Calculations on Sr2CoTeO6 (space group P21/c) with Boltzmann equation in r2SCAN+U yield a share of the lattice thermal conductivity that is tunnelling between modes at 300 K by the Boltzmann equation in r2SCAN+U of 14.39 % and a mean width of the phonons, as a share of their frequency, at 300 K by the Boltzmann equation in r2SCAN+U of 2.91 %.

Calculations on monoclinic VSr2Cl6 (space group C2/m) with Boltzmann equation in r2SCAN+U+rVV10 yield a share of the lattice thermal conductivity that is tunnelling between modes at 300 K by the Boltzmann equation in r2SCAN+U of 5.00 %, a ratio of the lattice thermal conductivity in r2SCAN+U with dispersion forces at 300 K in the best direction to that in the worst of 2.6 and a mean width of the phonons, as a share of their frequency, in r2SCAN+U with dispersion forces at 300 K of 2.1 %.